## SiBr2 in Pnma
r2SCAN+D4 results
unit cell volume (Z = 4): 394.9 Å³

## SrC2 in P-1
r²SCAN results
unit cell volume: 57.36 Å³
number of formula units Z: 1

## Pt9Ni2Cr in P4/mmm
r²SCAN results
unit cell volume (Z = 1): 173.5 Å³

## Co3BaO6 in R-3
r2SCAN+U results
unit cell volume (hexagonal axes, 30 atoms): 384.0 Å³

## Al3InP3Sb in P3m1
DFT-LDA results
unit cell volume: 185.2 Å³
number of formula units Z: 1

## Sn3Cu3Ag4Ni2 in P3m1
r²SCAN results
unit cell volume (12 atoms): 191.6 Å³

## Cu2BeHfTe4 in P-42m
HSE results
unit cell volume: 217.9 Å³
number of atoms in the cell: 8

## Cu3AgO2 in R-3m
PBE+U+D3(BJ) results
unit cell volume (hexagonal axes, 18 atoms): 255.5 Å³

## SnCa2SrS4 in P4/mmm
r²SCAN results
unit cell volume (8 atoms): 197.6 Å³

## Cr2MnNiO6 in R3
r²SCAN results
unit cell volume (hexagonal axes, Z = 3): 285.3 Å³
volume per atom: 9.510 Å³

## Fe2LuO4 in R-3m
HSE06+D3 results
remark: D3 may have made this false
unit cell volume (hexagonal axes): 254.1 Å³
number of formula units Z: 3
volume per atom: 12.10 Å³

## Ti2Ni3Al in P4/mmm
AM05 results
unit cell volume (Z = 1): 75.86 Å³

## Cd4PbTe5 in Imm2
DFT-LDA results
unit cell volume: 710.7 Å³
number of formula units Z: 2

## SnPt2ZnSr in I-4m2
GAM results
unit cell volume (10 atoms): 229.8 Å³

## AlGa3InSb5 in Imm2
PBE+D4 results
unit cell volume: 605.5 Å³
number of formula units Z: 2
volume per atom: 30.27 Å³

## Y4Au9Al13 in P-6m2
r²SCAN results
unit cell volume: 484.6 Å³
number of formula units Z: 1
volume per atom: 18.64 Å³